Computed values

With PBEsol+DMFT, we obtain for ZnCo₆Ti₅ (Immm, no. 71) an electronic heat capacity coefficient γ of 54.77 mJ/(mol K²).

Calculations on Sc4O (Pm-3m) with r2SCAN yield an energy above hull of 88 meV/atom, a cohesive energy of 4.99 eV/atom, a states at Fermi level of 0.60 per eV per atom, an unenhanced Sommerfeld coefficient of 7.05 mJ/(mol K²) and a density of 3.41 g/cm³.

With PBEsol+DMFT, we obtain for InCu₂AgS₄ (I4̄2m, no. 121) (using the AgCu₂GaS₄ cell parameters) an electronic heat capacity coefficient γ of 15.888 mJ/(mol K²).

With r2SCAN, we obtain for Al₃Zr₃N (Fd3̄m, no. 227) an energy above hull of 38 meV/atom, a cohesive energy of 5.60 eV/atom, a states at Fermi level of 0.47 per eV per atom, an unenhanced Sommerfeld coefficient of 7.77 mJ/(mol K²) and a density of 5.31 g/cm³.

With r2SCAN+U, we obtain for InMn₂O₄ (I4₁/amd, no. 141) an energy above hull of 80 meV/atom, a states at Fermi level of 0.36 per eV per atom, an unenhanced Sommerfeld coefficient of 5.88 mJ/(mol K²) and a density of 5.62 g/cm³.

Calculations on V₂O₅ (C2/m, no. 12) with a learned potential, harmonic, on a structure that the potential relaxed and DFT didn't yield a ratio of the lowest phonon gap's upper edge to its lower (1 if there is no gap) by a learned potential of 1.12, a zero-point energy by a learned potential of 78.2 meV per atom and a vibrational entropy at 298 K by a learned potential of 129.5 J/(mol K). Measurements on V2O5 (orthorhombic, Pmmn) find a standard entropy of 131 J/(mol K) (298 K).

With r2SCAN, we obtain for Y2RhZn6 (P-3m1) an energy above hull of 57 meV/atom, a cohesive energy of 2.94 eV/atom, a states at Fermi level of 0.57 per eV per atom, an unenhanced Sommerfeld coefficient of 12.15 mJ/(mol K²) and a density of 7.14 g/cm³.

With PBEsol+DMFT, we obtain for Pt₁₄MoV (Imm2, no. 44) an electronic heat capacity coefficient γ of 63.92 mJ/(mol K²).

Calculations on TiP-type HfAs with r2SCAN yield an energy above hull of 0.0 meV/atom, a cohesive energy of 5.77 eV/atom, a states at Fermi level of 0.29 per eV per atom, an unenhanced Sommerfeld coefficient of 1.36 mJ/(mol K²), a density of 10.65 g/cm³ and a formation energy with spin-orbit coupling of -1.152 eV/atom.

With r2SCAN, we obtain for a-Zr₇₅Ti₁₈Si₇ (remark: a learned potential made the glass; some cells are partly ordered) a states at Fermi level of 1.1 per eV per atom and a bare Sommerfeld coefficient of 3.2 ×10⁻⁴ k_B/K per atom.

With PBEsol+DMFT, we obtain for CuNi₂Co₃ (P4mm, no. 99) an electronic heat capacity coefficient γ of 99.42 mJ/(mol K²).

Calculations on IrRhCa₂N₂ (Pmmm, no. 47) with r2SCAN yield an energy above hull of 0.0 meV/atom, a cohesive energy of 5.12 eV/atom, a states at Fermi level of 0.39 per eV per atom, an unenhanced Sommerfeld coefficient of 5.52 mJ/(mol K²), a density of 6.85 g/cm³ and a formation energy with spin-orbit coupling of -0.735 eV/atom.

With r2SCAN, we obtain for AuSn₄ with Pt substituted for 2 of the 4 Au atoms and In for 2 of the 16 Sn atoms a volume change on forming from the elements of -2.45 %, a heat of formation of -0.2105 eV/atom and an energy above competing phases of 0.0226 eV/atom.

With r2SCAN+rVV10, we obtain for AuAsO₂ (C2, no. 5) a vibrational entropy (50 K) of 19.2 J/(mol K), a vibrational entropy (100 K) of 42.8 J/(mol K), a vibrational entropy (200 K) of 80.4 J/(mol K), a vibrational entropy (298 K) of 109.2 J/(mol K), a vibrational entropy (600 K) of 169.6 J/(mol K) and a vibrational entropy (1000 K) of 218.4 J/(mol K).

With r2SCAN+rVV10, we obtain for PuScI₄ (P2/m, no. 10) an energy above hull of 32 meV/atom, a cohesive energy of 3.61 eV/atom, a states at Fermi level of 0.36 per eV per atom, an unenhanced Sommerfeld coefficient of 5.10 mJ/(mol K²), a density of 6.00 g/cm³ and a formation energy with spin-orbit coupling of -1.268 eV/atom.

Calculations on Fe₃SnGe₂ (P6/mmm, no. 191) (-1.5% uniaxial strain parallel to [112̄0]) with PBEsol+DMFT yield an electronic heat capacity coefficient γ of 132.66 mJ/(mol K²).

With r2SCAN, we obtain for Au₄Mg₃Ca (P4/mmm, no. 123) an energy above hull of 38 meV/atom, a cohesive energy of 3.25 eV/atom, a states at Fermi level of 0.31 per eV per atom, an unenhanced Sommerfeld coefficient of 5.76 mJ/(mol K²), a density of 9.79 g/cm³ and a formation energy with spin-orbit coupling of -0.637 eV/atom.

Calculations on Cu₃Ca₂ (Immm, no. 71) with r2SCAN yield an energy above hull of 6 meV/atom, a cohesive energy of 3.27 eV/atom, a states at Fermi level of 0.46 per eV per atom, an unenhanced Sommerfeld coefficient of 5.40 mJ/(mol K²) and a density of 4.54 g/cm³.

With PET-OMAD-S (machine-learned potential), we obtain for Al₂CuRu (Fm3̄m, no. 225) a lowest optical phonon at the zone centre (negative if imaginary) of 156.2 cm⁻¹, a mean linear thermal expansion coefficient at 300 K of 13.15 10⁻⁶/K, a mean Grüneisen parameter at 300 K of 2.220, a heat capacity at constant pressure at 300 K of 92.72 J/(mol K) and an entropy at 298.15 K of 113.88 J/(mol K).

Calculations on CoMgLa (Cmcm, no. 63) with r2SCAN yield an energy above hull of 77 meV/atom, a cohesive energy of 3.48 eV/atom, a states at Fermi level of 0.43 per eV per atom, an unenhanced Sommerfeld coefficient of 3.03 mJ/(mol K²) and a density of 5.04 g/cm³.

Calculations on Ni₉SiSb₂ (P4/mmm, no. 123) with r2SCAN yield an energy above hull of 40 meV/atom, a cohesive energy of 4.49 eV/atom, a states at Fermi level of 0.64 per eV per atom, an unenhanced Sommerfeld coefficient of 18.0 mJ/(mol K²), a density of 9.34 g/cm³ and a formation energy with spin-orbit coupling of -0.189 eV/atom.

Calculations on Sn₂Mg₂Ca (I4/mmm, no. 139) with r2SCAN yield an energy above hull of 58 meV/atom, a cohesive energy of 2.82 eV/atom, a states at Fermi level of 0.29 per eV per atom, an unenhanced Sommerfeld coefficient of 3.45 mJ/(mol K²), a density of 4.02 g/cm³ and a formation energy with spin-orbit coupling of -0.417 eV/atom.

With PBEsol+DMFT, we obtain for RuPt (Pmma) an electronic heat capacity coefficient γ of 8.674 mJ/(mol K²).

With PBEsol+DMFT, we obtain for Co₂Y₂LaB₂O₃ (I4/mmm, no. 139) (biaxial ε∥ = +0.5%, (001) plane) an electronic heat capacity coefficient γ of 8.07 mJ/(mol K²).